We ran Boltzmann equation in PET-MAD, on a structure that the potential relaxed and DFT didn't on Ca3Li4N6Si2 in C2/m (temperature: 300) and found that its fractional contribution of the wave-like channel to κph at T = 300 K from the BTE using a machine-learning potential (MLP) is 12.00 %, its Γ_4ph/Γ_total of heat-carrying modes (300 K, BTE, ML potential) is 10.0 %, its phonon MFP at 50% of cumulative κL at 300 K from the Boltzmann transport equation with an MLIP is 9.3 nm, its lattice contribution to the a-axis thermal conductivity at 300 K (MLFF + BTE) is 4.32 W/m-K, its MLIP-BTE κl ∥ b at 300 K is 3.48 W/m-K and its c-axis lattice thermal conductivity at 300 K from the Boltzmann transport equation with a machine-learned potential is 4.22 W/m-K.
We ran Boltzmann equation in PET-MAD, on a structure that the potential relaxed and DFT didn't on AgAuSb2Te2 in Cc (temperature: 300) and found that its fractional contribution of the wave-like channel to κph at T = 300 K from the BTE using a machine-learning potential (MLP) is 7.61 %, its Γ_4ph/Γ_total of heat-carrying modes (300 K, BTE, ML potential) is 15.5 %, its phonon MFP at 50% of cumulative κL at 300 K from the Boltzmann transport equation with an MLIP is 20.6 nm, its lattice contribution to the a-axis thermal conductivity at 300 K (MLFF + BTE) is 1.12 W/m-K, its MLIP-BTE κl ∥ b at 300 K is 0.54 W/m-K and its c-axis lattice thermal conductivity at 300 K from the Boltzmann transport equation with a machine-learned potential is 1.22 W/m-K.
We ran Boltzmann equation in PET-MAD, on a structure that the potential relaxed and DFT didn't on BeCdCuGaTe4 in I-4 (temperature: 300) and found that its fractional contribution of the wave-like channel to κph at T = 300 K from the BTE using a machine-learning potential (MLP) is 0.70 %, its Γ_4ph/Γ_total of heat-carrying modes (300 K, BTE, ML potential) is 13.1 %, its phonon MFP at 50% of cumulative κL at 300 K from the Boltzmann transport equation with an MLIP is 200.9 nm, its lattice contribution to the a-axis thermal conductivity at 300 K (MLFF + BTE) is 8.37 W/m-K, its MLIP-BTE κl ∥ b at 300 K is 8.37 W/m-K and its c-axis lattice thermal conductivity at 300 K from the Boltzmann transport equation with a machine-learned potential is 7.11 W/m-K.
Experimentally, SZn (F-43m) has a thermal conductivity of 27 W/(m K) (m-SZn grade) and a thermal conductivity of 27 W/(m K) (cubic, single crystal, undoped). We ran Boltzmann equation in PET-MAD, on a structure that the potential relaxed and DFT didn't on zinc blende SZn (temperature: 300) and found that its fractional contribution of the wave-like channel to κph at T = 300 K from the BTE using a machine-learning potential (MLP) is 1.16 %, its Γ_4ph/Γ_total of heat-carrying modes (300 K, BTE, ML potential) is 23.0 %, its phonon MFP at 50% of cumulative κL at 300 K from the Boltzmann transport equation with an MLIP is 424.9 nm, its lattice contribution to the a-axis thermal conductivity at 300 K (MLFF + BTE) is 44.64 W/m-K, its MLIP-BTE κl ∥ b at 300 K is 44.64 W/m-K and its c-axis lattice thermal conductivity at 300 K from the Boltzmann transport equation with a machine-learned potential is 44.64 W/m-K.
We ran Boltzmann equation in PET-MAD, on a structure that the potential relaxed and DFT didn't on CuNaO2 in Cmcm (temperature: 300) and found that its fractional contribution of the wave-like channel to κph at T = 300 K from the BTE using a machine-learning potential (MLP) is 2.00 %, its Γ_4ph/Γ_total of heat-carrying modes (300 K, BTE, ML potential) is 17.0 %, its phonon MFP at 50% of cumulative κL at 300 K from the Boltzmann transport equation with an MLIP is 16.8 nm, its lattice contribution to the a-axis thermal conductivity at 300 K (MLFF + BTE) is 30.06 W/m-K, its MLIP-BTE κl ∥ b at 300 K is 3.59 W/m-K and its c-axis lattice thermal conductivity at 300 K from the Boltzmann transport equation with a machine-learned potential is 5.40 W/m-K.